formula & symmetry & functional & magnetic moment [μB/atom] \\
\hline
Cd$_{2}$GeTe$_{4}$ & #121 & r²SCAN+rVV10 & 0.00 \\
lanthanum platinum silicide La$_{3}$Pt$_{4}$Si$_{4}$ & #71 & r2SCAN & 0.00 \\
CaO$_{2}$H$_{2}$ & #62 & PBE & 0.00 \\
Ba2LaInO5 & Ima2 & r2SCAN & 0.00 \\
zirconium telluride Zr$_{3}$Te$_{4}$ & #6 & r²SCAN+D4 & 0.00 \\
Au2ICl & I41md & rev-vdW-DF2 & 0.00 \\
ScNiC2 & P4/nmm & PBE & 0.00 \\
CaAlCH & #156 & HSE06 & 0.00 \\
thorium nickel phosphide ThNi$_{2}$P$_{2}$ & #139 & r2SCAN & 0.00 \\
magnesium palladium hydride MgPd$_{2}$H$_{2}$ & #139 & r2SCAN & 0.00 \\
BaMgN$_{2}$H$_{2}$ & #140 & HSE06 & 0.00 \\
CsB$_{2}$F$_{7}$ & #11 & r²SCAN0 & 0.00 \\
hafnium tantalum boride HfTa$_{2}$B$_{7}$ & #2 & r2SCAN & 0.00 \\
CsScCdPo$_{3}$ & #63 & r²SCAN+rVV10 & 0.00 \\
barium cadmium sulfide Ba$_{2}$CdS$_{3}$ & #36 & r²SCAN+rVV10 & 0.00 \\
rhombohedral bismuth iodide & #148 & r²SCAN+D4 & 0.00 \\
lithium hydride Li$_{4}$H$_{3}$ & #123 & rev-vdW-DF2 & 0.00 \\
lanthanum yttrium nickel oxide LaYNiO$_{4}$ & #36 & r²SCAN+U & 0.00 \\
strontium manganese hydride SrMn$_{2}$H$_{6}$ & #109 & r2SCAN & 0.79 \\
Sr$_{2}$C$_{7}$P & #2 & r2SCAN & 0.00 \\
cesium platinum sulfide Cs$_{6}$PtS$_{2}$ & #62 & r²SCAN+rVV10 & 0.00 \\
Sn3As4 & R-3m & r²SCAN+rVV10 & 0.00 \\
tetragonal zirconium oxysulfide & - & HSE06 & 0.00 \\
Cs$_{2}$Au$_{2}$BrCl$_{5}$ & #107 & r²SCAN+rVV10 & 0.00 \\
calcium silver fluoride CaAgF$_{3}$ & #148 & r²SCAN+rVV10 & 0.00 \\
magnesium nickel phosphide Mg$_{2}$Ni$_{3}$P & #166 & r2SCAN & 0.00 \\
potassium silver telluride KAg$_{3}$Te$_{2}$ & #12 & HSEsol & 0.00 \\
ZrICl & Pm & r²SCAN+rVV10 & 0.00 \\
Mn$_{6}$FeIr$_{2}$Ga intermetallic & #109 & r2SCAN & 0.17 \\
potassium yttrium telluride KYTe$_{2}$ & #166 & HSE06 & 0.00 \\
Tl$_{2}$MgSiSe$_{4}$ & #125 & r²SCAN+rVV10 & 0.00 \\
Ga4SeS3 & P3m1 & r²SCAN+rVV10 & 0.00 \\